Simulation summary

Formula, Space group, Theory, Result
Sr2Au3Zn6, P-62m, r²SCAN, strontium 4d density of states at the Fermi energy per eV per strontium atom 0.51; gold 5d density of states at the Fermi energy per eV per gold atom 0.049; zinc 3d density of states at the Fermi energy per eV per zinc atom 0.005
CdZnTe2 (001)–Pt interface, -, r²SCAN, interfacial energy 0.349 J m⁻²